Calculated properties

Calculations on B4 W1 Y1 [Pbam, #55] with r2SCAN+rVV10 yield a ΔEf of -0.6 eV per atom.
With r2SCAN+rVV10, we obtain for Sc1 Te4 Y2 [C2/m, #12] a distance between the nearest scandium and tellurium atoms of 2.92 Å and a distance between the nearest yttrium and tellurium atoms of 3.03 Å.
Calculations on Br3 Cl1 Rb4 [Pm-3m, #221] (+2.4% uniaxial strain along [110]) with PBEsol+D3(BJ) yield a lowest optical phonon frequency at Γ (imaginary shown as negative) of 27.75 1/cm.
Calculations on Cd2 S2 Se1 Zn1 [P1, #1] with Stillinger-Weber (force field) yield a lowest optical phonon frequency at Γ (imaginary shown as negative) of 42.82 1/cm.
Calculations on CsAgSeBr6 [P312] with r2SCAN+rVV10 shifted to the HSE06 gap yield an ordinary-ray index of refraction at a wavelength of 589 nm of 2.40 and a refractive index for 589 nm light polarised parallel to the c-axis of 2.24.
With r2SCAN meta-GGA, we obtain for C3 Nb4 Sc2 Si3 [C2/c, #15] a Sc 3d electron count per atom (filled states) of 1.9, a barycentre of the filled part of the Sc 3d band referenced to the Fermi energy of -2.58 eV, a Nb 4d electron count per atom (filled states) of 4.1, a barycentre of the filled part of the Nb 4d band referenced to the Fermi energy of -3.42 eV, a Si 3p electron count per atom (filled states) of 2.8 and a barycentre of the filled part of the Si 3p band referenced to the Fermi energy of -3.30 eV.
Calculations on Ba2 O6 Sn1 Ti1 [Fm-3m, #225] with rigid-ion Morse (force field) yield a V/N of 13 Å3/atom.
Calculations on Cu3 Mo5 Ni2 [Cm, #8] (at 10 GPa) with HSE06 hybrid DFT yield a near-Fermi-level density of states (DOS, window half-width ≈ 0.2 eV) of 0.508 states/eV per atom.
With r2SCAN+rVV10 with HSE06 band edges, we obtain for tetragonal CuInS2(101)/tetragonal ZnSiAs2(101), coincidence cell 2 (remark: this method missed its lab check) a valence band offset Ev(CuInS2) − Ev(ZnSiAs2) of -0.52 eV and a conduction band offset Ec(CuInS2) − Ec(ZnSiAs2) of -1.02 eV.
Calculations on Pb1 Si5 [Fmm2, #42] (-2% uniaxial strain along [100]) with AM05 yield a near-Fermi-level density of states (DOS, window half-width ≈ 0.4 eV) of 0.147 states/eV per atom.
Calculations on fcc Au(100) on an orthorhombic BaSiN2(010) substrate, coincidence cell 2 with r2SCAN+rVV10 with HSE06 band edges (remark: this method failed a lab check: a barrier's change between two metals on one substrate) yield a ΦBn of 3.70 eV and a ΦBp of 0.433 eV.
With r2SCAN with HSE06 band edges, we obtain for V_{S} in stannite Cu2BeSnS4 (in the growth that favours it most) a formation energy in the 0 charge state with the Fermi level at the valence band maximum of 1.10 eV, a formation energy in the -1 charge state with the Fermi level at the valence band maximum of 2.61 eV and a formation energy in the -2 charge state with the Fermi level at the valence band maximum of 4.07 eV.
With r2SCAN meta-GGA, we obtain for Y3Mg3CuZn2 [P-62m] a V/N of 22 Å3/atom.
Calculations on In2 S1 Se1 [P21/m, #11] with PET-OMAD-S+D3(BJ) (machine-learned potential) yield a GH of 16.85 GPa, an E_Hill of 43.52 GPa and a polycrystalline Poisson's ratio ν (Hill average) of 0.291.
Calculations on Hf1 O6 Pb2 Ti1 [I4mm, #107] with r2SCAN meta-GGA (remark: with spin-orbit coupling) yield an energy relative to competing phases of 35 meV per atom.
Calculations on Pu2ClF4 [R-3m] with r2SCAN+U yield a plutonium site moment of 4.84 Bohr magnetons.